Calculated properties

antifluorite Rb2S (Fm-3m)
functional: PBE0
theoretical band gap: 3.61 eV